DFT results

compound, symmetry, case, method, remark, result
La2Mg2In3, Cmcm, -, r2SCAN meta-GGA, -, reflectance at 450 nm 54 %; reflectance at 550 nm 59 %; reflectance at 633 nm 59 %; reflectance at 650 nm 58 %
NaAgInF6, P42nm, -, r2SCAN meta-GGA, -, average QTAIM charge of Na 0.91 e; average QTAIM charge of Ag 1.32 e; average QTAIM charge of In 2.20 e; average QTAIM charge of F -0.74 e
CoNiW2P4, P-3m1, -, SevenNet-0 (machine-learned potential), without LO-TO splitting, highest Γ-point phonon frequency 338 cm⁻¹
MgMnSnO4, Imma, -, r2SCAN+U, -, B/G 2.38; longitudinal acoustic velocity 6.62 km s⁻¹; shear sound velocity 3.43 km s⁻¹; mean sound velocity vm 3.84 km s⁻¹; θ_Debye 499 K; minimum lattice thermal conductivity κ_min 1.4 W/(m K)
Ge2O3(SO4), Pmn21, -, r2SCAN+rVV10, -, germanium electric field gradient (Vzz) 8.18 ×10²¹ V/m²; asymmetry parameter of the electric field gradient at Ge 0.36; unsigned quadrupole coupling constant (QCC) of Ge 38.8 MHz; Ge NQR frequency ν_NQR (highest line) 6.40 MHz; sulfur electric field gradient (Vzz) -7.97 ×10²¹ V/m²; asymmetry parameter of the electric field gradient at S 0.55
pentafluorophosphorane (PF5), P63/mmc, -, vdW-DF2, doubtful: the differences between the cells may be largely numerical noise or rounding, lowest Γ-point phonon frequency excluding acoustic modes (imaginary reported as negative) 72.95 cm⁻¹
silicon(IV) oxide (SiO2), P21/c, -0.8% (001) biaxial strain, optPBE-vdW, -, E(ε) − E(0) 0.496 meV/atom; mean in-plane normal stress in the tension-positive convention -0.440 GPa
chalcopyrite magnesium silicon arsenide, -, n-type conduction, r2SCAN+SOC, -, maximum PF/τ at 300 K 7.4 ×10¹⁰ W/(m K² s); maximum PF/τ at 600 K 26 ×10¹⁰ W/(m K² s); maximum PF/τ at 900 K 53 ×10¹⁰ W/(m K² s)
Pd3Zn, Fm-3m, -, SCAN+rVV10, -, formation enthalpy -0.29 eV/atom
Ag2InTe3, Cc, -, HSE06 hybrid DFT, -, computed band gap with SOC 0.00 eV
Rb2SnTe4, Pnma, temperature: 300, r2SCAN+rVV10, -, lattice thermal conductivity κL in the c direction at 300 K from the phonon BTE with the r2SCAN functional 0.30 W/(m K)
Rb5Hf2F13, C2/m, -, r2SCAN meta-GGA, -, formation enthalpy -3.62 eV/atom